DFT-PBEsol run on Pb2Ge2STe3 (R3m), biaxially strained by +3.6% in the (0001) plane, cell otherwise fixed finished: softest optical mode frequency at q = 0 (negative if unstable) = -30.82 cm^-1
DFT-r2SCAN run on CdReO4Cl (C2/m) finished: principal component of the electric field gradient at the cadmium site = 5.25 ×10²¹ V/m², (V_xx − V_yy)/V_zz at the Cd site = 0.39, principal component of the electric field gradient at the rhenium site = 2.26 ×10²¹ V/m², (V_xx − V_yy)/V_zz at the Re site = 0.77, absolute value of eQV_zz/h at the rhenium nucleus = 106 MHz, highest Re NQR frequency = 29.1 MHz
r²SCAN+rVV10 shifted to the HSE06 gap run on Tl2Mg3Cl8 (C2/m) finished: direct optical absorption onset E_onset at 1 μm⁻¹ = 5.39 eV, computed absorption onset relative to the band gap = 0.26 eV, direct optical absorption onset E_onset at 10 μm⁻¹ = 5.61 eV, α_direct at λ = 589 nm = 0.00 per μm, η_max of an ideal 0.5 μm thick solar cell (direct transitions only) = 0.0 %
DFT-PBEsol run on LaGe2NbO8 (I-4m2) finished: softest optical mode frequency at q = 0 (negative if unstable) = 47.60 cm^-1, orientationally averaged electronic relative permittivity ε_r,∞ = 4.935, Tr(κ_L)/3 at 300 K = 2.832 W/(m K), κ_L perpendicular to c at 300 K = 2.716 W/(m K), κ_ph ∥ c at 300 K = 3.064 W/(m K), lattice thermal conductivity (κ_xx + κ_yy + κ_zz)/3 at 300 K with one isotope per element = 2.836 W/(m K)
r²SCAN+rVV10 run on K3La2PrS6 (C2/m) finished: electron effective mass along b = 0.58 mₑ, effective mass of electrons at an angle of 11° to the normal of the ab plane = 0.65 mₑ, electron m* at 11° relative to the a axis = 0.74 mₑ
DFT-r2SCAN run on Sc3CoNi8 (R3m) finished: net magnetization = 0.3 μB per atom
DFT-r2SCAN run on MnSi3P5 (P1) finished: Young's modulus E = 235 GPa
r²SCAN+U run on AgVO(AsO4) (C2/c) finished: electron effective mass m_n* (density of states) = 4.8 mₑ, conduction-band effective DOS at 300 K = 2.6e+20 cm^-3, gap to the next-higher conduction band in the same spin channel = 0.00 eV, effective hole mass = 4.9 mₑ, hole DOS effective mass = 6.2 mₑ, effective density of states in the valence band at 300 K = 3.8e+20 cm^-3
r²SCAN+U run on NiPtF6 (P-31c) finished: electron occupation of the 3d subshell per nickel atom = 8.1, VBM-referenced center of mass of the occupied Ni 3d partial DOS = -2.28 eV, electron occupation of the 5d subshell per platinum atom = 7.4, VBM-referenced center of mass of the occupied Pt 5d partial DOS = -3.20 eV, electron occupation of the 2p subshell per fluorine atom = 5.6, VBM-referenced center of mass of the occupied F 2p partial DOS = -3.69 eV
DFT-r2SCAN run on CaNiRuGa2 (I-4m2) finished: L* = 78, CIE a* = 0.00, CIELAB b* (+ yellow, − blue) = 5, CIELAB chroma = 5
DFT-r2SCAN run on CdCuOS (P4/nmm), (100) plane strained biaxially by -0.75% finished: softest optical mode frequency at q = 0 (negative if unstable) = 24.29 cm^-1
r²SCAN-L run on PbCuAsS3 (Pmn21) finished: formation energy = -0.4 eV/atom
DFT-HSE06 run on Nd2MnIr4As3 (P-4m2) finished: net magnetization = 1.0 μB per atom
DFT-r2SCAN run on Ag (Pnnm) finished: mass per unit volume = 10.27 g/cm³, E_compound − E_competing phases = 24 meV atom⁻¹, cohesive energy E_c = 2.85 eV/atom, DOS(E_F) = 0.27 per eV per atom; vs measured: Ag (Fm-3m): cohesive energy = 284.9 kJ/mol (enthalpy of atomisation); Ag (cubic close-packed, Fm-3m): density = 10.5 g/cm³
DFT-r2SCAN run on NiCuAl2 (R3m) finished: phonon resistivity ρ_ph perpendicular to c at T = 300 K = 11.21 micro-ohm cm, phonon contribution to the c-axis resistivity at 300 K = 5.722 micro-ohm cm, electron-phonon coupling constant λ = 0.256, electronic mean free path at T = 300 K = 15.53 nm
DFT-r2SCAN run on Ag12AlSn3 (P4/mmm) finished: D(E_F) with spin-orbit interaction = 0.29 per eV per atom
DFT-r2SCAN run on Ba(ClO3)2·H2O (C2/c) finished: average self-force constant of Ba = 84 N/m, average self-force constant of H = 284 N/m, average self-force constant of Cl = 792 N/m, average self-force constant of O = 314 N/m
r²SCAN+U run on WO3 (P63/m) finished: formation energy = -2.1 eV/atom; vs measured: WO3 (P21/c): formation enthalpy = -201.45 kcal/mol (298 K, yellow form)
DFT-r2SCAN run on CsSr2NpO5 (Immm) finished: nearest-neighbour Np–O distance = 2.12 Å, nearest-neighbour Sr–O distance = 2.44 Å, nearest-neighbour Cs–O distance = 3.23 Å
DFT-r2SCAN run on NaBa3PdO6 (R-3c) finished: rms vibrational amplitude of sodium along a single axis at T = 298 K = 0.102 Å, rms vibrational amplitude of barium along a single axis at T = 298 K = 0.083 Å, rms vibrational amplitude of palladium along a single axis at T = 298 K = 0.063 Å, rms vibrational amplitude of oxygen along a single axis at T = 298 K = 0.091 Å
DFT-r2SCAN run on Ba3InTa4O12 (Im-3m) finished: rigidity modulus = 106 GPa, Young's modulus E = 270 GPa
r²SCAN+D4 run on BaLaCuO4 (I4mm) finished: density of states within about 0.2 eV of the Fermi energy = 0.268 states/eV per atom
DFT-r2SCAN run on Ta2Nb2C3 (C2/m) finished: L* = 77, CIE a* = 3, CIELAB b* (+ yellow, − blue) = -1, CIELAB chroma = 3
r²SCAN + SOC run on Y3BiO7 (P-1), p-type transport finished: S (600 K, doping 1e+18 cm⁻³) = 765 uV/K, S (600 K, doping 1e+19 cm⁻³) = 567 uV/K, S (600 K, doping 1e+20 cm⁻³) = 369 uV/K, S (600 K, doping 1e+21 cm⁻³) = 176 uV/K
DFT-r2SCAN run on La2RuAl3 (P6_3/mmc) finished: imaginary part of the interband dielectric function at 3 eV = 18, imaginary part of the interband dielectric function at 5 eV = 6.7
rev-vdW-DF2 run on (11-20)-oriented SrRuGe3 surface (P6_3/mmc), 9.2 Å thick film finished: density of states within about 0.2 eV of the Fermi energy = 0.550 states/eV per atom
r²SCAN+rVV10 run on KAuThSe3 (Cmcm) finished: effective mass of holes in the a direction = 0.36 mₑ, m_h* along c = 1.4 mₑ, m_h* along b = 25 mₑ
r²SCAN+rVV10 run on SRO(010) (Pnma)/Sr3P4(110) (Fdd2) interface finished: shortest interfacial contact distance = 1.64 Å, interface dipole (ID) = 1.58 eV
DFT-r2SCAN run on IrCu6Zn10 (P-31m) finished: unscreened plasma energy of the conduction electrons = 5.49 eV, unscreened plasma energy (minimum over polarisation directions) = 5.17 eV, lowest-energy plasmon = 13.69 eV, LSPR quality factor −ε′/ε″ (λ = 633 nm) = 0.72, absorptance averaged over the solar spectrum in the opaque limit = 27 %, T_vis of a 10 nm film = 24 %
r²SCAN+rVV10 run on (001)-oriented Cs2PSe5 surface (P-1), outermost layer Se, subsurface Cs, from the bulk band edges finished: VBM depth below vacuum = 4.3 eV
DFT-r2SCAN run on RhIrB (Fdd2) finished: magnetic polarization J = 0.085 T, spin polarization at the Fermi level = -7 %
r²SCAN+rVV10 run on Hf0.45Si0.34Al0.11Y0.1O1.895 glass (remark: a learned potential made the glass) finished: Cahill-Watson-Pohl minimum thermal conductivity at T = 300 K = 0.95 W/(m K), Cahill-Pohl minimum thermal conductivity at high temperature = 1.1 W/(m K), v_L = 4.99 km s⁻¹, shear-wave velocity V_S = 2.64 km s⁻¹